{"formula": "cubic Hf₆AuSn", "sg": "Pm-3", "xc": "r2SCAN", "unscreened plasma energy of free electrons [eV]": 2.39, "lowest plasmon [eV]": 16.07, "plasmonic quality −ε1/ε2 at 633 nm": 0.55, "sunlight absorbed by an opaque piece [%]": 35, "daylight through a 10 nm film [%]": 21, "mean interband ε2 from 800 to 2500 nm": 56}
{"formula": "tetragonal VMnGa", "sg": "I4mm", "case": "+0.75% axial strain in the [001] direction", "xc": "HSE06", "lowest optical phonon at the zone centre (negative if imaginary) [cm⁻¹]": 194.5}
{"formula": "trigonal Ba₃LaFe₂O₉", "sg": "P-3m1", "xc": "r²SCAN+U", "mean Bader charge (Ba) [e]": 1.58, "mean Bader charge (La) [e]": 2.06, "mean Bader charge (Fe) [e]": 1.95, "mean Bader charge (O) [e]": -1.19}
{"formula": "monoclinic HfO₂", "sg": "C2/m", "xc": "HSE06+BSE", "binding energy of the lowest direct exciton [eV]": 1.090, "energy of the lowest bright exciton [eV]": 5.782, "refractive index at 589 nm with excitons": 2.011, "measured": "HfO2 (phase not stated): refractive index 2.08 (at 600 nm, 298 K)"}
{"formula": "orthorhombic NiInSn", "sg": "Ima2", "xc": "PBEsol+DMFT", "largest lasting moment of a d shell in the paramagnet [μB]": 0.068, "largest instantaneous moment of a d shell [μB]": 0.977, "mass enhancement of the quasiparticles": 1.171}
{"formula": "tetragonal TaW₃", "sg": "P4/mmm", "xc": "PBEsol + spin-orbit coupling", "plasma energy [eV]": 6.6, "root mean square Fermi speed [×10⁶ m/s]": 0.83, "states of both spins at Fermi level [per eV per atom]": 0.39, "electron phonon coupling lambda": 0.18, "transport electron phonon coupling": 0.18, "phonon energy below which half of the transport coupling lies [meV]": 20}
{"formula": "monoclinic Ta₂WTe₆", "sg": "C2/m", "xc": "r²SCAN+rVV10", "volume [Å³ per atom]": 26.9}
{"formula": "GeTa4C4Sn", "sg": "I-4", "xc": "MACE-MPA-0 (machine-learned potential)", "remark": "doubtful: it relaxed to a cell whose proportions differ from the given one's by over 8%", "formation energy [eV per atom]": 0.36}